Simulation summary

Formula & Symmetry & Case & Method & Remark & Result \\
\hline
GdB3O6 & C2/c & - & r2SCAN and HSE06 & - & electronic permittivity 3.08; ionic permittivity 5.84; refractive index 1.76; birefringence 0.087; reflectance below the gap 0.075; electronic polarisability 9.58 Å³ per formula unit \\
IrCoAsO6 & P-31c, no. 163 & - & r2SCAN+U & - & resistivity times mean free path along worst axis 368 ×10⁻¹⁶ Ω m²; spin polarisation of current 100 % \\
ZnCd2O3 (010) surface & Cmc2_1, no. 36 & - & r²SCAN & - & surface energy 0.96 J/m² \\
LiCoSe2 & P-3m1 & - & r²SCAN & - & formation energy -0.73 eV per atom \\
TiTaSbO6 & P-1 & - & r²SCAN & - & shear modulus 68.3 GPa; Young's modulus 172 GPa; Poisson ratio 0.26; density 6.71 g/cm³; hydrostatic bulk modulus 115 GPa; universal anisotropy index 0.50 \\
CdK3B5O10 & P2_1/c, no. 14 & - & r²SCAN & - & energy above hull 2 meV/atom; cohesive energy 5.72 eV/atom; density 2.88 g/cm³ \\
amorphous Si91Al9 oxide & - & - & r²SCAN & a learned potential made the glass & formation energy -2.932 eV/atom \\
Ir & P63/mmc & - & r²SCAN & - & states at the Fermi level 0.94 per eV per atom \\
a-Hf2Si2N2O5 & - & - & r2SCAN+rVV10 & a learned potential made the glass; this method failed its lab check; its conductivities tend to be low & Allen-Feldman thermal conductivity (100 K) 0.314 W/(m K); Allen-Feldman thermal conductivity (150 K) 0.434 W/(m K); Allen-Feldman thermal conductivity (200 K) 0.526 W/(m K); Allen-Feldman thermal conductivity (250 K) 0.597 W/(m K); Allen-Feldman thermal conductivity (400 K) 0.728 W/(m K); Allen-Feldman thermal conductivity (500 K) 0.775 W/(m K) \\
SrBiO3 & R3 & at 300 K & r²SCAN & - & lattice thermal conductivity 2.4 W/(m K); isotopically pure lattice thermal conductivity 2.4 W/(m K); lattice thermal conductivity in 100 nm grains 1.8 W/(m K); lattice thermal diffusivity 1.1 mm²/s; isochoric heat capacity 2.15 MJ/(m³ K); heat capacity weighted anharmonic linewidth percent of frequency 4.9 \\
ordered Hg0.25Cd0.75Te & P-43m, no. 215 & Cd 3d core level, reference: cadmium, in space group 194 & r²SCAN & - & binding energy from the valence band top 404.67 eV; binding energy shift -0.53 eV; initial state part of the shift -1.27 eV; screening part of the shift 0.74 eV \\
MgSi10N14 & P21/m & - & r²SCAN & - & magnetic moment 0.00 μB per atom \\
TiLaSbO6 & P312, no. 149 & - & HSE06 & - & theoretical band gap 4.76 eV \\
InHg2CsCl8 & P-1, no. 2 & - & r2SCAN+rVV10 & - & field gradient Vzz (Cs) -9.12 ×10²¹ V/m²; field gradient's asymmetry (Cs) 0.71; quadrupole coupling size (Cs) 0.756 MHz; highest NQR line (Cs) 0.153 MHz; field gradient Vzz (In) 12.2 ×10²¹ V/m²; field gradient's asymmetry (In) 0.91 \\
AgFrF4 & Immm, no. 71 & - & r²SCAN & - & distance to the next valence band 0.10 eV \\
PdNa2H4 & I4/mmm, no. 139 & - & r²SCAN & - & highest phonon frequency 1918 cm-1; mean phonon frequency 655 cm-1; Debye temperature of the mean phonon frequency 1257 K; widest phonon gap 671 cm-1; zero point energy 121.9 meV/atom; isochoric specific heat at 298 K 0.652 J/(g K) \\
a-SiLaAlON (23 at.% Si, 12.8 at.% La, 1.9 at.% Al, 50.4 at.% O and 11.8 at.% N) & - & - & r2SCAN+rVV10 & a learned potential made the glass & density 4.19 g/cm³ \\
In5Rh2 & C2/m, no. 12 & - & r²SCAN & - & unscreened plasma energy of free electrons 4.07 eV; least unscreened plasma energy over polarisations 3.13 eV; lowest plasmon 12.68 eV; plasmonic quality −ε1/ε2 at 633 nm 0.12; sunlight absorbed by an opaque piece 41 %; daylight through a 10 nm film 24 % \\
C12H12Cl4N2O2Pu & P-1 & - & r2SCAN+rVV10 shifted to the HSE06 gap & - & refractive index at 589 nm (at 37° from c) 1.70; refractive index at 589 nm (at 31° from b) 1.93; refractive index at 589 nm (at 32° from a) 2.26 \\
Mn2Ru(CN)6 & P-31m & - & r²SCAN & - & quadrupole coupling size (Ru) 32.6 MHz; highest NQR line (Ru) 9.78 MHz; field gradient Vzz (C) -6.73 ×10²¹ V/m²; field gradient's asymmetry (C) 0.16; field gradient Vzz (N) -4.85 ×10²¹ V/m²; field gradient's asymmetry (N) 0.01 \\
Zn3Y2Pr2Ca (001) surface & P4/mmm, no. 123 & - & r²SCAN & - & surface energy 0.61 J/m² \\
Ag9Pd3Ba & C2/m, no. 12 & - & r²SCAN & - & electrons per atom (filled shells, Ba 5p) 6.0; band centre from the Fermi level (filled shells, Ba 5p) -13.70 eV; electrons per atom (filled shells, Pd 4d) 9.6; band centre from the Fermi level (filled shells, Pd 4d) -2.35 eV; electrons per atom (filled shells, Ag 4d) 9.9; band centre from the Fermi level (filled shells, Ag 4d) -4.66 eV \\
antifluorite potassium hexachlororhenate & Fm-3m, no. 225 & - & PBEsol & not the ground state & onset of strong absorption (10 per μm) 2.790 eV; reflectance at 589 nm 14.37 %; refractive index at 589 nm 2.221; extinction coefficient at 589 nm 0.000; refractive index at 193 nm 1.957; extinction coefficient at 193 nm 0.576 \\
AgCaAsO4 & Cmcm, no. 63 & - & AFQMC on cohesion (with the RPA's size correction) & - & cohesive energy by AFQMC 4.568 eV per atom; share of the cohesive energy that comes from correlation 44 % \\